First-principles data

Q: What does r²SCAN+D4 give for a neutral Se vacancy in GaHfSe3 (R-3)?
A: The ΔM$_{tot}$ per vacancy is 0.00 μB.

Task: estimate the PBE0 result for S on N's site next to a vacancy of B in BN (F-43m).
Answer: (2-/-) CTL above the VBM 3.70 eV

Task: estimate the r2SCAN result for NaTlCu$_2$F$_8$ (I422, No. 97).
Answer: abs(m$_{spin}$) on Cu (SOC) 0.76 μB

Q: What does r2SCAN give for BaPb$_3$S$_4$ (Cmmm, No. 65)?
A: The elastic-constant Debye temperature T$_D$ is 226.7 K.